Calculated properties

Formula, Symmetry, Theory, Result
La2Br4ICl, Amm2, DFT-r2SCAN, unit cell volume 538.6 Å³; number of formula units Z 2
SrNiGa3, I4mm, OFR2, conventional cell volume 186.4 Å³; number of formula units Z 2; volume per atom 18.64 Å³
HoMn12C6, R-3m, DFT-PBE, "volume of the unit cell (hexagonal axes, Z = 3) 559.2 Å³"
MgGeN2 (magnesium germanium nitride), R-3m, DFT-r2SCAN, "unit cell volume (hexagonal axes, 12 atoms) 112.8 Å³; volume per atom 9.400 Å³"